1. BaSrAu3Al4As (No. 115), (2+2) SL: TM calculated band gap 0.00 eV
2. ordered AlP0.25As0.25Sb0.5 (No. 160), [1-100], [11-20] shear strain component = +3.6%: DFT-HSE06 calculated smallest direct gap 1.044 eV, energy relative to the unstrained cell 4.270 meV/atom, shear stress 1.498 GPa
3. MgInF5 (Immm): DFT-HSE06 calculated band gap 6.11 eV
4. CuIn3P2Te2 (No. 115), at a temperature of 600 K: r2SCAN+rVV10 cubic forces at classical thermal displacements percent of harmonic 27, four phonon percent of heat carrying phonons scattering 29, tunnelling percent of conductivity 2